Simulation summary

Mg3GaN in Pm-3m, #221
functional: HSE06 hybrid DFT
unit cell volume (Z = 1): 77.77 Å³

Fe2Co6PdPtNi6 in I4mm, #107
functional: GGA-PBE
volume of the conventional unit cell: 373.1 Å³
number of atoms in the cell: 32

diamond cubic Si
functional: GGA-PBE
conventional cell volume: 164.1 Å³
number of atoms in the cell: 8

Y6FeSb2 in P-62m
functional: r2SCAN meta-GGA
cell volume (Z = 1): 248.0 Å³